monoclinic Ga<sub>5</sub>AlN<sub>6</sub> in Cm by GGA-PBEsol -> volume of the unit cell (Z = 2) 269.0 Å³